DFT results

| crystal | symmetry | functional | calculated VBM–CBM gap [eV] |
|---|---|---|---|
| PuF4 | Fmmm | r2SCAN+rVV10 | 1.63 |
| Ca2MnNpO6 | R-3 | HSE06 | 2.03 |
| PbCd4S3Se2 | R3m, #160 | PBE0 | 2.24 |
| TaFePt6 | P4/mmm, #123 | r2SCAN | 0.00 |
| LuB3O6 | Ibam, #72 | G0W0 with spin-orbit coupling | 7.98 |
| CsRb2CuCl5 | I422, #97 | r2SCAN+U+rVV10 | 0.95 |
| Li3As | P63/mmc, #194 | HSE06 | 1.18 |
| K2Fe(PO4)2 | P-3, #147 | HSE06 | 0.50 |
| BeCl2 | I-42d, #122 | SCAN | 7.06 |
| CuFe2IO6 | R3, #146 | HSE06 | 2.30 |
| HfTi3C4 | Pm-3m, #221 | OFR2 | 0.00 |
| Rb2GaAlS4 | Fddd, #70 | HSE06 | 4.14 |
| YSc4N5 | I4/m, #87 | r2SCAN | 0.43 |
| VTeF2 | P2/c, #13 | r2SCAN+U+rVV10 | 0.00 |
| LiAgTa2Se6 | R3, #146 | r2SCAN | 0.82 |
| thortveitite-type In2Si2O7 | - | PBEsol | 2.85 |